PBE+D3(BJ) predicts that AlAuI<sub>4</sub> in R-3m, No. 166 has a conventional cell volume (hexagonal axes, Z = 3) of 558.4 Å³.
PET-MAD-S 1.6 (machine-learned potential) predicts that PtRu<sub>5</sub> in P-62m, No. 189 has a conventional cell volume of 82.73 Å³, a number of atoms in the cell of 6 and a volume per atom of 13.79 Å³.
r2SCAN meta-GGA gives ZnAl6GeP8 in Cm a conventional cell volume (32 atoms) of 653.8 Å³.
DFT (PBEsol) gives SrAgPb in P-62m a conventional cell volume of 245.2 Å³ and a number of atoms in the cell of 9.
rVV10 gives Mo<sub>2</sub>NbS<sub>8</sub>Sn in Amm2, No. 38 a conventional cell volume of 981.2 Å³ and a number of formula units Z of 4.
AM05 gives zinc chloride (ZnCl<sub>2</sub>) in I-42d, No. 122 a conventional cell volume of 334.2 Å³ and a number of formula units Z of 4.
MEAM (force field) predicts that platinum (Pt) in P6<sub>3</sub>/mmc, No. 194 has a conventional cell volume (4 atoms) of 60.15 Å³ and a volume per atom of 15.04 Å³.
rev-vdW-DF2 gives lanthanum dicarbide (LaC<sub>2</sub>) in Immm, No. 71 a conventional cell volume (18 atoms) of 290.5 Å³ and a volume per atom of 16.14 Å³.